Calculated properties

pyrochlore lutetium digermanate by r2SCAN → rms displacement along one axis at 298 K (Lu) 0.072 Å, rms displacement along one axis at 298 K (Ge) 0.050 Å, rms displacement along one axis at 298 K (O) 0.065 Å